Computed values

At the r²SCAN level, the (0001) facet of Ti3C2H [P-3m1, No. 164] shows a work function of 3.91 eV.
At the r²SCAN level, MnFe3Te4 [Cm, No. 8] (at a temperature of 300 K) shows a lattice thermal conductivity of 2.9 W/mK, a κ_lat without phonon-isotope scattering of 2.9 W/mK, a lattice thermal conductivity κL for 100 nm grains of 1.6 W/mK, a phonon thermal diffusivity Dph of 1.9 mm²/s, a ρc_v of 1.47 MJ/(m³ K) and a mode-heat-capacity-weighted average anharmonic linewidth as a percentage of frequency of 1.4.
According to r²SCAN, Sr_i^× in Sr2Al7Si [P-4m2, No. 115] (40-site supercell, all Δμ = 0 relative to the elemental phases) has a formation enthalpy of 3.80 eV.
When the interface of GaSb with InAs is measured, the conduction band offset is 0.92 eV (in size). At the r2SCAN+rVV10 level, cubic GaSb(110) on top of cubic InAs(110) (remark: this method missed its lab check) shows a conduction band offset Ec(film) − Ec(substrate) of 0.86 eV.
At the r2SCAN+rVV10 level, C12H16Cl3N8Ru [C2/c, No. 15] shows an energy above the ground-state hull of 185 meV atom⁻¹, a cohesive energy Ec of 4.66 eV atom⁻¹ and a mass per unit volume of 1.87 g/cm^3.
At the HSE06 level, K2NpO4(O2) [C2/m] shows a calculated band gap of 2.57 eV.
At the DD-RSH-CAM level, V_Te in ScSbTe3 [Pnma, No. 62] (4c position, (x, y, z) = (0.29, 0.25, 0.21)) (remark: further charges may be stable) shows a charge-state transition level (0/2+) referenced to the VBM of 0.32 eV, a charge-state transition level (0/2+) under the CBM of 0.85 eV, a charge-state transition level (1−/0) referenced to the VBM of 0.56 eV, a charge-state transition level (1−/0) under the CBM of 0.60 eV, a charge-state transition level (2−/1−) referenced to the VBM of 0.82 eV and a charge-state transition level (2−/1−) under the CBM of 0.34 eV.
At the r²SCAN level, Mg6In2Al [P-62m, No. 189] shows a D(EF) of 0.31 per eV per atom.
According to r2SCAN+rVV10, C34H30N2NiO12 [P-1, No. 2] has a N atomic magnetic moment μ(N) of 0.04 μB and a Ni atomic magnetic moment μ(Ni) of 1.66 μB.
According to PET-MAD-S 1.6 (machine-learned potential), TiNbGaC [P6_3mc, No. 186] has an arithmetic mean of the Voigt and Reuss shear moduli of 110.8 GPa, a Hill-averaged Young's modulus of 269.4 GPa, a C11 of 284.0 GPa, a C12 of 78.66 GPa, a C13 of 99.48 GPa and a C33 of 302.3 GPa.
According to r²SCAN, BaTaVO6 [P3, No. 143] has a hole Fröhlich coupling constant of 4.26, a binding energy of the hole polaron of 269 meV, a hole polaron effective mass of 5.9 mₑ and a ⟨ħω_LO⟩ of 59 meV.
According to r2SCAN + spin-orbit coupling, ε-Lu2S3 has a valence-band spin-orbit splitting ΔSO of 0.13 eV, a SOC-induced valence-band spin splitting of 0.00 meV, a spin-splitting parameter α of the valence band of 0.00 eV Å, a conduction-band spin splitting Δc of 0.00 meV and a spin-splitting strength α in the conduction band of 0.00 eV Å.
At the r2SCAN+rVV10 level, K2Cu5Te5 [Cmcm, No. 63] shows a mean atoms-in-molecules (AIM) charge on K of 0.80 e, a mean atoms-in-molecules (AIM) charge on Cu of 0.22 e and a mean atoms-in-molecules (AIM) charge on Te of -0.53 e.
According to r²SCAN, Ba4La2Cu2O9 [P-4n2, No. 118] has a mean Cu spin magnetic moment including the spin polarization it induces of 0.68 μB.
At the r2SCAN + spin-orbit coupling level, electrons in CaTi2SnO6 [Amm2] shows a Seebeck coefficient at 900 K and a carrier concentration of 1e+18 cm⁻³ of -723 μV K⁻¹, a Seebeck coefficient at 900 K and a carrier concentration of 1e+19 cm⁻³ of -525 μV K⁻¹, a Seebeck coefficient at 900 K and a carrier concentration of 1e+20 cm⁻³ of -327 μV K⁻¹ and a Seebeck coefficient at 900 K and a carrier concentration of 1e+21 cm⁻³ of -130 μV K⁻¹.
According to PET-OMat-S (machine-learned potential), RbLi2BiCl6 [R-3, No. 148] has a B0 of 14 GPa.